DFT results

* OsO3F2 [P2_1/c]: r²SCAN and r²SCAN+rVV10 low-frequency dielectric constant 6.6
* cubic RbMgCl3, (110) biaxial strain, ε = -0.5%: r2SCAN low-frequency dielectric constant 8.3